- MoSe2 (3R, R3m, hexagonal axes, 9 atoms per cell): cell volume V (measured) 182 Å³